Task: estimate the HSE06 with spin–orbit coupling result for holes in the valence band of Pt3ZnO6 (space group Cmmm, #65).
Answer: peak τ-scaled power factor σS²/τ at 300 K 42 ×10¹⁰ W/(m K² s), peak τ-scaled power factor σS²/τ at 600 K 59 ×10¹⁰ W/(m K² s) and peak τ-scaled power factor σS²/τ at 900 K 70 ×10¹⁰ W/(m K² s)

Task: estimate the HSE06 hybrid DFT result for boron substituting for silicon in alpha-Si3N4 (space group P31c, #159) (site 6c at 0.09 0.83 0.29) (remark: further charges may be stable).
Answer: emission bandwidth at 300 K for electron capture by a center of charge 0 0.67 eV

Q: What does HSE06 hybrid DFT give for aluminum substituting for germanium in stillwellite-type LaGeBO5 (space group P3_1, #144) (remark: further charges may be stable)?
A: The trap level E_t − E_v (0/+1) is 0.56 eV, the trap depth E_c − E_t (0/+1) is 5.53 eV, the trap level E_t − E_v (−1/0) is 0.75 eV and the trap depth E_c − E_t (−1/0) is 5.35 eV.

Task: estimate the r2SCAN meta-GGA result for GaAu6Ba (space group R-3m, #166).
Answer: lightness (L*) 83, a* (CIELAB colour) 0.00, b* 5 and chroma C* 5

Task: estimate the r2SCAN+rVV10 and r2SCAN result for BaLiAs (space group P-6m2, #187).
Answer: average LO phonon energy 21 meV

Task: estimate the r2SCAN meta-GGA result for Ca3Ag8In (space group R3m).
Answer: lightness (L*) 87, a* (CIELAB colour) 0.00, b* 8 and chroma C* 8

Task: estimate the r2SCAN+rVV10 with HSE06 band edges result for a copper interstitial defect in WO8P2 (space group C2/m, #12) (remark: further charges may be stable).
Answer: ZPL position for electron capture by a center of charge +2 1.89 eV, Franck–Condon shift for electron capture at charge +2 0.61 eV, mean phonon energy of the q → q − 1 electron-capture transition with q = +2 84 meV, S (Huang–Rhys, lower bound) for e⁻ capture at q = +2 7.3, classical barrier for nonradiative electron capture in the +2 charge state 0.67 eV and E_em (radiative e⁻ capture, initial charge +2) 1.28 eV

Task: estimate the r2SCAN+rVV10 with HSE06 band edges result for an aluminum vacancy defect in AlIn2Sb3 (space group I-4m2, #119) (remark: further charges may be stable).
Answer: emission bandwidth at 300 K for electron capture by a center of charge +1 0.26 eV

Q: What does HSE06 hybrid DFT give for the (110) thortveitite-type Co2P2O7 surface (10.0 Å film)?
A: The surface electron affinity χ is 3.31 eV.

Task: estimate the r2SCAN meta-GGA result for Ba2(PO4)I (space group P21/c).
Answer: average volume per atom 22.7 Å^3/atom

Q: What does r2SCAN with HSE06's shift give for amorphous Se0.57Sb0.27Ge0.08Te0.08 (remark: a learned potential made the glass; this method failed a lab check: Tauc gap, between like materials)?
A: The calculated Tauc-plot optical bandgap is 1.360 eV.

Task: estimate the r2SCAN+U result for MnK3BrF6 (space group P4/mbm, #127).
Answer: K 3p orbital occupancy per atom 6.0, VBM-referenced center of mass of the occupied K 3p partial DOS -11.04 eV, Mn 3d orbital occupancy per atom 4.6, VBM-referenced center of mass of the occupied Mn 3d partial DOS -4.44 eV, Br 4p orbital occupancy per atom 5.8 and VBM-referenced center of mass of the occupied Br 4p partial DOS -0.23 eV

Q: What does r2SCAN+U give for NpU3Rb2O12 (space group C2/m, #12)?
A: The mean Bader atomic volume of rubidium is 31.3 Å3, the mean Bader atomic volume of uranium is 14.9 Å3, the mean Bader atomic volume of neptunium is 15.7 Å3 and the mean Bader atomic volume of oxygen is 17.7 Å3.

Q: What does r2SCAN meta-GGA give for Sn4Cu9Nd (space group I4/mcm, #140)?
A: The DOS at E_F is 0.22 per eV per atom.

Task: estimate the r2SCAN+rVV10 result for PuB2O6 (space group C2, #5).
Answer: effective mass of electrons 18.00 mₑ

Task: estimate the r2SCAN+rVV10 result for P4/mmm TiAl(101) on P-3m1 Ba5Nb4O15(0001) (remark: this method failed a lab check: work of separation).
Answer: interface separation energy 1.28 J/m²